With r²SCAN+rVV10, we obtain for F-43m AlAs(100) on P4/nmm LaOCl(001) a separation work of 0.685 J m-2, a shortest film–substrate distance of 2.53 Å and an interface dipole (ID) of 1.12 eV.

Calculations on P42/nmc ZrO2(001) on F-43m GaAs(100) with r²SCAN+rVV10 yield a separation work of 0.484 J m-2, a shortest film–substrate distance of 1.97 Å and an interface dipole (ID) of -0.478 eV.

Calculations on F-43m SiGe(110) on P-3m1 Ag2BaS2(0001) with r²SCAN+rVV10 yield a separation work of 1.00 J m-2 and a shortest film–substrate distance of 2.21 Å.

With r²SCAN+rVV10, we obtain for orthorhombic SrSn(010) on a hexagonal Be(0001) substrate a separation work of 1.34 J m-2, a shortest film–substrate distance of 2.91 Å and a Φ(SrSn) − Φ(Be) of -3.33 eV.

Calculations on F-43m AlP(110) on C2/m Al2O3(100) with r²SCAN+rVV10 yield a separation work of 0.524 J m-2, a shortest film–substrate distance of 1.89 Å and an interface dipole (ID) of 1.04 eV.

Calculations on Fm-3m DyH2(111) on Fd-3m Si(110) with r²SCAN+rVV10 (remark: this method failed a lab check: work of separation) yield a separation work of 2.07 J m-2.

With r²SCAN+rVV10, we obtain for I4mm BaSrTi2O6(100) [perovskite (110)] on Pnma YFeO3(001) a separation work of 2.72 J m-2, a shortest film–substrate distance of 2.01 Å and an interface dipole (ID) of -0.19 eV.

Calculations on cubic Co2MnAl(111) on a trigonal PdTe2(0001) substrate with r²SCAN+rVV10 yield a separation work of 3.53 J m-2, a shortest film–substrate distance of 2.53 Å and a Φ(Co2MnAl) − Φ(PdTe2) of -0.60 eV.

With r²SCAN+rVV10, we obtain for cubic ErMg(100) on a trigonal La2O3(01-11) substrate (remark: this method failed a lab check: work of separation) a separation work of 1.65 J m-2.

Calculations on I4/mcm Pt3Ge(101) on P212121 BaGeO3(001) with r²SCAN+rVV10 (remark: this method failed a lab check: work of separation) yield a separation work of 1.16 J m-2.

Calculations on Im-3 IrP3(100) on Pm-3m CsPbCl3(100) with r²SCAN+rVV10 yield a separation work of 0.324 J m-2, a shortest film–substrate distance of 2.97 Å and an interface dipole (ID) of 0.175 eV.

Calculations on Fm-3m PtIn2(111) on P63/mmc Mg(0001) with r²SCAN+rVV10 yield a separation work of 1.46 J m-2, a shortest film–substrate distance of 2.76 Å and a Φ(PtIn2) − Φ(Mg) of 0.342 eV.

Calculations on cubic TiTc(110) on a tetragonal InGaSb2(100) [zincblende (110)] substrate with r²SCAN+rVV10 (remark: this method failed a lab check: work of separation) yield a separation work of 2.62 J m-2.

With r²SCAN+rVV10, we obtain for hexagonal LaGa2(10-12) on a cubic Ge(100) substrate (remark: this method failed a lab check: work of separation) a separation work of 2.21 J m-2.

With r²SCAN+rVV10, we obtain for cubic Al(100) on a hexagonal Ba4Ta2O9(10-12) substrate, lattice match 2 (remark: this method failed a lab check: work of separation) a separation work of 0.997 J m-2.

With r²SCAN+rVV10, we obtain for Pnma BaCu2Se2(101) on Fd-3m Ge(111) a separation work of 1.42 J m-2, a shortest film–substrate distance of 2.36 Å and an interface dipole (ID) of -0.574 eV.

With r²SCAN+rVV10, we obtain for orthorhombic Pd3Te2(010) on a cubic Co2FeSi(100) substrate a separation work of 3.39 J m-2, a shortest film–substrate distance of 2.62 Å and a Φ(Pd3Te2) − Φ(Co2FeSi) of 0.65 eV.

Calculations on Im-3m Li(110) on Fm-3m Cu(100), fit 4 with r²SCAN+rVV10 yield a separation work of 2.01 J m-2, a shortest film–substrate distance of 2.46 Å and a Φ(Li) − Φ(Cu) of -1.33 eV.

Calculations on Pa-3 MgSe2(110) on F-43m ZnS(110) with r²SCAN+rVV10 yield a separation work of 0.630 J m-2, a shortest film–substrate distance of 2.41 Å and an interface dipole (ID) of -0.104 eV.

With r²SCAN+rVV10, we obtain for tetragonal ZnGeAs2(110) on a tetragonal CuGaSe2(110) substrate a separation work of 1.38 J m-2, a shortest film–substrate distance of 2.33 Å and an interface dipole (ID) of -0.0123 eV.

With r²SCAN+rVV10, we obtain for Pnma CaTiO3(100) on P21/c Sr2B2O5(001) a separation work of 1.32 J m-2, a shortest film–substrate distance of 2.09 Å and an interface dipole (ID) of 1.89 eV.

With r²SCAN+rVV10, we obtain for Ga(010) in contact with IrO2(110) (remark: this method failed its lab check) an ideal work of separation (W_sep) of 2.74 J m-2, a work of adhesion (capped at twice the metal surface energy) of 2.64 J m-2 and a contact angle (CA) of 0 deg.

With r²SCAN+rVV10, we obtain for orthorhombic ZrO2(210) on a rhombohedral CaCO3(10-11) substrate a separation work of 1.42 J m-2, a shortest film–substrate distance of 2.24 Å and an interface dipole (ID) of 0.38 eV.

Calculations on W(110) in contact with polar orthorhombic hafnia-structured HfO2(210) with r²SCAN+rVV10 (remark: this method failed a lab check: a work of adhesion's change between two substrates) yield an ideal work of separation (W_sep) of 1.78 J m-2, a work of adhesion (capped at twice the metal surface energy) of 1.78 J m-2 and a contact angle (CA) of 123 deg.